First-principles data

When tetradymite-type Sb2Te2Se in R-3m is calculated with optB86b-vdW, the volume of the unit cell (hexagonal axes, Z = 3) is 462.8 Å³.
We ran r2SCAN on Cd3HgSeTe3 in Pmm2, No. 25 and found that its volume of the unit cell is 268.8 Å³, its number of formula units Z is 1 and its volume per atom is 33.60 Å³.
We ran BEEF-vdW on BaPd2Sb in R-3m, No. 166 and found that its volume of the unit cell (hexagonal axes, Z = 3) is 319.0 Å³.
We ran MS-B86bl on MgNiAgIn in F-43m and found that its volume of the unit cell is 265.5 Å³ and its number of formula units Z is 4.
When SiB in P63/mmc is calculated with r2SCAN, the volume of the unit cell is 41.32 Å³, the number of atoms in the cell is 4 and the volume per atom is 10.33 Å³.
When HfW2Si6 in C222, No. 21 is calculated with PBEsol, the volume of the unit cell is 252.6 Å³, the number of atoms in the cell is 18 and the volume per atom is 14.03 Å³.
When Mg2La2BiSbO in Cmcm, No. 63 is calculated with PBEsol, the volume of the unit cell is 654.5 Å³, the number of atoms in the cell is 28 and the volume per atom is 23.38 Å³.
We ran PBE on HfZr2TiO8 in Amm2, No. 38 and found that its volume of the unit cell is 267.9 Å³, its number of atoms in the cell is 24 and its volume per atom is 11.16 Å³.
When AuAsTe2 in P4/mmm is calculated with r²SCAN+rVV10, the volume of the unit cell (Z = 1) is 96.72 Å³ and the volume per atom is 24.18 Å³.
We ran r2SCAN on Ni2Nb9S6 in P-62m, No. 189 and found that its volume of the unit cell (Z = 1) is 308.4 Å³.
We ran PET-MAD-S 1.6 (machine-learned potential) on ordered In0.25Al0.75 in P-6m2, No. 187 and found that its volume of the unit cell (4 atoms) is 73.84 Å³.
When CsSrSbBr6 in P312 is calculated with r²SCAN+rVV10, the volume of the unit cell is 377.6 Å³ and the number of formula units Z is 1.
We ran r²SCAN+SOC on SrLa2SnO6 in R-3, No. 148 and found that its volume of the unit cell (hexagonal axes, Z = 3) is 468.9 Å³.
We ran PBE0 on Cs2NaTlH6 in Fm-3m, No. 225 and found that its volume of the unit cell is 710.8 Å³ and its number of atoms in the cell is 40.
When Pt4NiCuGa2 in P4/mmm, No. 123 is calculated with r2SCAN, the volume of the unit cell (Z = 1) is 110.7 Å³ and the volume per atom is 13.84 Å³.
We ran HSE06 on MnCu2SiS4 in Pmn21, No. 31 and found that its volume of the unit cell (16 atoms) is 302.3 Å³ and its volume per atom is 18.89 Å³.
When RhAs in Pnma is calculated with r²SCAN+rVV10, the volume of the unit cell is 123.6 Å³ and the number of formula units Z is 4.
We ran r²SCAN+rVV10 on ThSnOS2 in Cmcm, No. 63 and found that its volume of the unit cell (20 atoms) is 403.0 Å³.
We ran HISS on CoPt4Ni in P4/mmm, No. 123 and found that its volume of the unit cell (Z = 1) is 85.46 Å³.
When Ga2TiO5 in C2/c, No. 15 is calculated with optB88-vdW, the volume of the unit cell is 337.5 Å³ and the number of atoms in the cell is 32.
When InAl2P3 in Cc, No. 9 is calculated with optB88-vdW, the volume of the unit cell (24 atoms) is 541.4 Å³.
When Cs2MgSnTe4 in I-42m, No. 121 is calculated with HSE06, the volume of the unit cell is 648.9 Å³, the number of atoms in the cell is 16 and the volume per atom is 40.55 Å³.
When Ca2Pd4As3Sb in P-4m2, No. 115 is calculated with PET-OMat-S (machine-learned potential), the volume of the unit cell (10 atoms) is 203.3 Å³.
We ran LDA on hexagonal ZnSe and found that its volume of the unit cell (Z = 2) is 87.31 Å³.
We ran PBEsol on Sr2NbTiO6 in P4/mmm, No. 123 and found that its volume of the unit cell (Z = 1) is 124.3 Å³.
When Ni3PtSi8 in Pm-3m, No. 221 is calculated with LDA, the volume of the unit cell is 162.1 Å³, the number of atoms in the cell is 12 and the volume per atom is 13.51 Å³.
We ran rev-vdW-DF2 on Ru5Cu in P-6m2, No. 187 and found that its volume of the unit cell (Z = 1) is 80.12 Å³ and its volume per atom is 13.35 Å³.
We ran PBE on Pd in I4/mmm, No. 139 and found that its volume of the unit cell (2 atoms) is 30.91 Å³.
We ran HSE06 on Pd4Cu in I4/mmm, No. 139 and found that its volume of the unit cell (Z = 2) is 144.1 Å³ and its volume per atom is 14.41 Å³.
When Sc4In3 in R-3, No. 148 is calculated with r2SCAN, the volume of the unit cell (hexagonal axes) is 953.8 Å³ and the number of atoms in the cell is 42.
We ran r2SCAN on La2Ni4ZnGe3 in P-4m2, No. 115 and found that its volume of the unit cell (10 atoms) is 170.6 Å³.
When ordered Zr0.5Ti0.5C in P-3m1, No. 164 is calculated with LDA, the volume of the unit cell is 133.8 Å³ and the number of atoms in the cell is 12.